Simulation summary

| Crystal | Symmetry | Method | C_V,m at 50 K [J/(mol K)] | C_V,m at 100 K [J/(mol K)] | C_V,m at 200 K [J/(mol K)] | C_V,m at 298 K [J/(mol K)] | C_V,m at 600 K [J/(mol K)] | C_V,m at 1000 K [J/(mol K)] |
|---|---|---|---|---|---|---|---|---|
| BaB2S4 | P21/c | DFT-r2SCAN | 30.8 | 65.1 | 109.9 | 135.1 | 161.7 | 170.1 |